InIrF6 (C2/m) / r²SCAN+rVV10 / molar heat capacity at constant volume at 50 K: 39.2 J/(mol K) / molar heat capacity at constant volume at 100 K: 83.2 J/(mol K) / molar heat capacity at constant volume at 200 K: 137.6 J/(mol K) / molar heat capacity at constant volume at 298 K: 164.0 J/(mol K) / molar heat capacity at constant volume at 600 K: 188.8 J/(mol K) / molar heat capacity at constant volume at 1000 K: 195.2 J/(mol K)
NiAgTe (F-43m) / DFT (r2SCAN) / E above hull: 111 meV/atom / E_coh per atom: 3.28 eV atom⁻¹ / D(EF): 0.58 per eV per atom / bare Sommerfeld coefficient: 4.14 mJ/(mol K²) / ρ: 8.60 g/cm³ / energy of formation including the spin-orbit interaction: -0.012 eV atom⁻¹
CaCu5Al2 (Immm) / DFT (r2SCAN) / E above hull: 163 meV/atom / E_coh per atom: 3.68 eV atom⁻¹ / D(EF): 0.38 per eV per atom / bare Sommerfeld coefficient: 7.12 mJ/(mol K²) / ρ: 5.47 g/cm³
Ag6Mo2O7ClF3 (P3m1) / DFT (r2SCAN) / molar heat capacity at constant volume at 50 K: 156 J/(mol K) / molar heat capacity at constant volume at 100 K: 258 J/(mol K) / molar heat capacity at constant volume at 200 K: 357 J/(mol K) / molar heat capacity at constant volume at 298 K: 403 J/(mol K) / molar heat capacity at constant volume at 600 K: 450 J/(mol K) / molar heat capacity at constant volume at 1000 K: 466 J/(mol K)
(NF3)(CF4) (R3m) / r²SCAN+rVV10, harmonic, at constant volume (remark: relaxed again to a c axis 13% shorter than its try's) / lattice specific heat at 298 K in the harmonic approximation (r2SCAN): 148.5 J/(mol K)
non-crystalline Sb21S79 / r²SCAN+rVV10 (remark: a learned potential made the glass) / vibrational entropy at 300 K: 4.17 k_B per atom / E_ZPE: 37.4 meV/atom
PdNi2 (Immm) / DFT (r2SCAN) / E above hull: 55 meV/atom / E_coh per atom: 4.42 eV atom⁻¹ / D(EF): 1.31 per eV per atom / bare Sommerfeld coefficient: 9.30 mJ/(mol K²) / ρ: 10.2 g/cm³
ScYLa6 (P4/mmm) / DFT (r2SCAN) / E above hull: 31 meV/atom / E_coh per atom: 3.94 eV atom⁻¹ / D(EF): 1.18 per eV per atom / bare Sommerfeld coefficient: 22.24 mJ/(mol K²) / ρ: 5.67 g/cm³
Ni3Tl2SeS (R3m) / PBEsol+DMFT / γ: 13.405 mJ/(mol K²)
Ag2GeS3 (Cmc21) / DFT (r2SCAN) / density ρ at T = 300 K: 4.72 g/cm³ / B_static: 56 GPa / K(T = 0 K): 55 GPa / K(T = 300 K): 54 GPa / constant-pressure heat capacity at 300 K: 138.6 J/(mol K) / specific heat c at T = 300 K: 0.360 J/(g K); vs measured: density = 4.82 g/cm³ (orthorhombic, experimental)
V2CSe (P63/mmc) / DFT (r2SCAN) / E above hull: 186 meV/atom / E_coh per atom: 5.52 eV atom⁻¹ / D(EF): 0.65 per eV per atom / bare Sommerfeld coefficient: 6.12 mJ/(mol K²) / ρ: 6.52 g/cm³
Y3Ni2Au (P4/mmm) / PBEsol+DMFT / γ: 10.992 mJ/(mol K²)
AlIn2AsSe3 (Cm) / r²SCAN+rVV10 / molar heat capacity at constant volume at 50 K: 63.7 J/(mol K) / molar heat capacity at constant volume at 100 K: 112.7 J/(mol K) / molar heat capacity at constant volume at 200 K: 151.2 J/(mol K) / molar heat capacity at constant volume at 298 K: 163.1 J/(mol K) / molar heat capacity at constant volume at 600 K: 171.5 J/(mol K) / molar heat capacity at constant volume at 1000 K: 173.6 J/(mol K)
nickel antimonate (NiSb2O6) (P42/mnm) / r²SCAN+U / S_vib(50 K): 5.4 J/(mol K) / S_vib(100 K): 28.8 J/(mol K) / S_vib(200 K): 90.0 J/(mol K) / S_vib(298 K): 147.6 J/(mol K) / S_vib(600 K): 278.1 J/(mol K) / S_vib(1000 K): 386.1 J/(mol K)
HfB2O5 (P31) / harmonic phonons in HSE06 (as a correction to r²SCAN's) / first phononic band gap edge ratio ω_top/ω_bottom from HSE06 (1 when there is no gap): 1.01 / harmonic ZPVE at the HSE06 level: 112.4 meV/atom / lattice vibrational entropy at 298 K from HSE06 harmonic phonons: 93.6 J/(mol K) / CV (298 K, harmonic, HSE06): 108.8 J/(mol K)
Ti3TaCoAl5 (P4mm) / PBEsol+DMFT / γ: 23.91 mJ/(mol K²)
ordered Ba0.75Sr0.25O (Pm-3m), temperature: 300 / self-consistent phonons (a learned potential corrected by r²SCAN, on DFT's structure as the potential relaxed it when warm) / SCPH phonon free energy at 300 K using a machine-learned potential corrected to r2SCAN: -25.0 meV/atom / SCPH phonon entropy Sph(300 K) from an ML potential with an r²SCAN correction: 68.0 J/(mol K) / dynamical stabilization temperature (SCPH, r2SCAN-corrected potential): 60 K / degree of anharmonicity σ at 300 K from SCPH with a machine-learned potential corrected to r2SCAN, neglecting zero-point vibrations: 0.36
Co3La4O10 (Fmm2) / r²SCAN+U / E above hull: 24 meV/atom / D(EF): 0.06 per eV per atom / bare Sommerfeld coefficient: 2.4 mJ/(mol K²) / ρ: 7.12 g/cm³
Co2YP2 (I4/mmm), ε_biax = -2.4% in the (100) plane, all other strains zero / PBEsol+DMFT / γ: 23.975 mJ/(mol K²)
Pd2Sc (C2/m) / DFT (r2SCAN) / E above hull: 9 meV/atom / E_coh per atom: 4.98 eV atom⁻¹ / D(EF): 0.42 per eV per atom / bare Sommerfeld coefficient: 2.94 mJ/(mol K²) / ρ: 8.70 g/cm³
Tl6Ni (P4/mmm) / PBEsol+DMFT / γ: 12.369 mJ/(mol K²)
NbTa2Se2S4 (Cm) / r²SCAN+rVV10 / E above hull: 12 meV/atom / E_coh per atom: 5.70 eV atom⁻¹ / D(EF): 0.22 per eV per atom / bare Sommerfeld coefficient: 4.68 mJ/(mol K²) / ρ: 6.61 g/cm³ / energy of formation including the spin-orbit interaction: -1.128 eV atom⁻¹
minyulite (KAl2(PO4)2F·4H2O) / r²SCAN+rVV10 / molar heat capacity at constant volume at 50 K: 42 J/(mol K) / molar heat capacity at constant volume at 100 K: 122 J/(mol K) / molar heat capacity at constant volume at 200 K: 255 J/(mol K) / molar heat capacity at constant volume at 298 K: 343 J/(mol K) / molar heat capacity at constant volume at 600 K: 481 J/(mol K) / molar heat capacity at constant volume at 1000 K: 551 J/(mol K)
GaSc3O6 (R-3) / DFT (r2SCAN) / S_vib(50 K): 4 J/(mol K) / S_vib(100 K): 25 J/(mol K) / S_vib(200 K): 93 J/(mol K) / S_vib(298 K): 159 J/(mol K) / S_vib(600 K): 308 J/(mol K) / S_vib(1000 K): 430 J/(mol K)